rhombohedral In6MoO12 (space group R-3) by r²SCAN => centre wavenumber of the strongest Raman band 783 cm⁻¹, percent area of the most intense Raman band 39, Raman efficiency of the strongest peak 780 ×10⁻⁹ per cm per sr, total Raman scattering efficiency 2000 ×10⁻⁹ per cm per sr, average electronic permittivity εel 5.19
cubic ordered Hg0.125Cd0.875Te (space group F-43m) by r2SCAN+rVV10 and r2SCAN => centre wavenumber of the strongest Raman band 146 cm⁻¹, percent area of the most intense Raman band 30, Raman efficiency of the strongest peak 220 ×10⁻⁹ per cm per sr, total Raman scattering efficiency 740 ×10⁻⁹ per cm per sr, average electronic permittivity εel 8.12
GdCo3B2 (space group P6/mmm) by r²SCAN => centre wavenumber of the strongest Raman band 556 cm⁻¹
In2Te2Se (space group Cc) by r2SCAN+rVV10 and r2SCAN => centre wavenumber of the strongest Raman band 115 cm⁻¹, percent area of the most intense Raman band 47, Raman efficiency of the strongest peak 13000 ×10⁻⁹ per cm per sr, total Raman scattering efficiency 28000 ×10⁻⁹ per cm per sr, average electronic permittivity εel 8.08